Calculated properties

Calculations on TiNbB3 (Cmcm) with r²SCAN yield a computed E$_{gap}$ of 0.0 eV.

Calculations on Ba1 La1 Mg2 (P4/mmm, no. 123) with r²SCAN yield a computed E$_{gap}$ of 0.0 eV.

With r²SCAN, we obtain for W (Im$\bar{3}$m, no. 229) a computed E$_{gap}$ of 0.0 eV. As measured, it has a band gap of 0 eV (a metal, no gap).

Calculations on B1 Co3 Zr1 (Pm$\bar{3}$m, no. 221) with r²SCAN yield a computed E$_{gap}$ of 0.0 eV.

With HSE06, we obtain for Al3 As1 Ga1 P1 Sb2 (Amm2, no. 38) a computed E$_{gap}$ of 1.0 eV.

With HSEsol, we obtain for As2 Bi1 Sb1 (R3m, no. 160) a computed E$_{gap}$ of 0.0 eV.

Calculations on Ga1 O6 Sc3 (R$\bar{3}$, no. 148) with r²SCAN yield a computed E$_{gap}$ of 5.0 eV.

With r2SCAN+SOC, we obtain for Ge1 Sb1 Sc1 Te4 (R3m, no. 160) (+3% (0001) biaxial strain, out-of-plane dimension fixed) (remark: doubtful: the gap is so narrow that the bands may be crossed or inverted) a computed E$_{gap}$ of 0.0 eV.